Calculated properties

According to r2SCAN+U, Tl₂ZnVF₆ (Fm3̄m) has a number of 3d electrons per vanadium atom in filled states of 3.4, a VBM-referenced center of mass of the occupied V 3d partial DOS of -0.65 eV, a number of 2p electrons per fluorine atom in filled states of 5.7 and a VBM-referenced center of mass of the occupied F 2p partial DOS of -5.84 eV.
At the r2SCAN+rVV10 level, AgB₂PO₆ (C2/c) shows a number of 4d electrons per silver atom in filled states of 9.9, a VBM-referenced center of mass of the occupied Ag 4d partial DOS of -1.85 eV, a number of 2p electrons per boron atom in filled states of 1.1, a VBM-referenced center of mass of the occupied B 2p partial DOS of -7.26 eV, a number of 3p electrons per phosphorus atom in filled states of 1.2 and a VBM-referenced center of mass of the occupied P 3p partial DOS of -6.56 eV.
At the r²SCAN level, CaIrPd (Imma) shows a number of 5d electrons per iridium atom in filled states of 8.2, an occupied Ir 5d band center relative to the Fermi level of -2.68 eV, a number of 4d electrons per palladium atom in filled states of 9.4 and an occupied Pd 4d band center relative to the Fermi level of -3.20 eV.
According to r²SCAN, EuZn₂Si₂ (I4/mmm) has a number of 3p electrons per silicon atom in filled states of 3.4 and an occupied Si 3p band center relative to the Fermi level of -3.80 eV.
According to r2SCAN+rVV10, MnGeOSe (P4/nmm) has a number of 2p electrons per oxygen atom in filled states of 5.0, a VBM-referenced center of mass of the occupied O 2p partial DOS of -4.83 eV, a number of 4p electrons per selenium atom in filled states of 4.8 and a VBM-referenced center of mass of the occupied Se 4p partial DOS of -3.03 eV.
At the r²SCAN level, Ag4GeP10 (R3m) shows a number of 3p electrons per phosphorus atom in filled states of 3.5 and an occupied P 3p band center relative to the Fermi level of -4.52 eV.
At the r²SCAN level, KSb4F13 (I-4) shows a number of 2p electrons per fluorine atom in filled states of 5.6 and a VBM-referenced center of mass of the occupied F 2p partial DOS of -3.14 eV.
According to r²SCAN, DyAlGe (Cmcm) has a number of 5d electrons per dysprosium atom in filled states of 2.3, an occupied Dy 5d band center relative to the Fermi level of -2.44 eV, a number of 3p electrons per aluminum atom in filled states of 2.0, an occupied Al 3p band center relative to the Fermi level of -3.93 eV, a number of 4s electrons per germanium atom in filled states of 1.3 and an occupied Ge 4s band center relative to the Fermi level of -8.78 eV.